Calculated properties

Ta3SeI7 (P3m1) by r2SCAN+D3 → unit cell volume (11 atoms) 341.2 Å³
In2AmTe4 (Cccm) by r2SCAN+rVV10 → unit cell volume 958.2 Å³, number of formula units Z 4
Mg3CuAl3Ge2 (P-62m) by r2SCAN+D3(BJ) → unit cell volume (9 atoms) 152.0 Å³, volume per atom 16.88 Å³
TaMo2C (P63/mmc) by r2SCAN+SOC → unit cell volume 112.4 Å³, number of formula units Z 2
ilmenite-type LiTaO3 by MACE-MPA-0+D3(BJ) (machine-learned potential) → unit cell volume (hexagonal axes) 335.2 Å³, number of formula units Z 6, volume per atom 11.17 Å³
Sr2Sb2BiP (Imma) by DFT-PBEsol → unit cell volume (Z = 4) 757.7 Å³
Zn2CdTe3 (Cmc21) by DFT-r2SCAN → unit cell volume (Z = 4) 735.3 Å³
NbN (Fm-3m) by DFT-PBE → unit cell volume 86.41 Å³, number of atoms in the cell 8
MoCo (R-3m) by WC (remark: not the ground state) → unit cell volume (hexagonal axes) 77.81 Å³, number of formula units Z 3, volume per atom 12.97 Å³
Sc3Ir2Au (P4/mmm) by DFT-r2SCAN → unit cell volume (Z = 1) 105.1 Å³
LiAuC2 (P-6m2) by DFT-r2SCAN → unit cell volume 64.52 Å³, number of formula units Z 1
YCoAlGa (Cmc21) by DFT-HSE06 → unit cell volume 276.6 Å³, number of atoms in the cell 16, volume per atom 17.29 Å³